DFT results

1. titanium gallium nitride Ti3Ga2N in P4132, #213, F interstitial defect (F_{i}): r²SCAN binding energy of a single interstitial F atom 1.46 eV, change in cell volume induced by one extra fluorine atom 11.2 Å3, F-induced change in net cell magnetic moment (one atom added) 0.00 μB